Calculated properties

Task: estimate the r2SCAN result for ZnMoO₄·H₂O (C2/c).
Answer: conduction-band effective mass 1.60 m₀

Q: What does r2SCAN give for RbSO₄F (P1̄)?
A: The conduction-band effective mass is 16.00 m₀.

Task: estimate the r²SCAN+rVV10 result for SrMgSn₂Se₄ (P2/m).
Answer: conduction-band effective mass 0.27 m₀

Q: What does r²SCAN+rVV10 give for C₈H₇CuF₃N₄O₄S (Cc)?
A: The conduction-band effective mass is 6.30 m₀.

Task: estimate the r2SCAN result for Na₄CuAgAs₂ (C2/m).
Answer: conduction-band effective mass 0.37 m₀

Task: estimate the r2SCAN result for apatite-type Cd₅(PO₄)₃Cl.
Answer: conduction-band effective mass 0.37 m₀

Q: What does r²SCAN+rVV10 give for K₂(NH₃)H₂ (Cm)?
A: The conduction-band effective mass is 1.30 m₀.

Task: estimate the r²SCAN+rVV10 result for Ca₂PbSe₃ (Immm).
Answer: conduction-band effective mass 0.22 m₀

Task: estimate the r²SCAN+U result for RbCrSnO4 (Pm).
Answer: conduction-band effective mass 0.49 m₀

Task: estimate the r²SCAN+D3(BJ) result for C5H10N2Te2 (C2/c) (remark: doubtful).
Answer: conduction-band effective mass 2.53 m₀

Q: What does TASK give for ZnAl4Sb4S (R3m)?
A: The conduction-band effective mass is 0.26 m₀.

Q: What does r2SCAN give for BiGaO₃ (R3̄)?
A: The conduction-band effective mass is 0.93 m₀.

Task: estimate the r2SCAN result for Ag₂In₂SeS₃ (C2).
Answer: conduction-band effective mass 0.11 m₀

Task: estimate the r²SCAN+rVV10 result for Bi(TeO₃)I (P2₁/c).
Answer: conduction-band effective mass 0.95 m₀

Q: What does r²SCAN+rVV10 give for CaHfCl₆ (P3̄1c)?
A: The conduction-band effective mass is 6.50 m₀.

Q: What does r2SCAN give for LiTiRhSn (F4̄3m)?
A: The conduction-band effective mass is 0.91 m₀.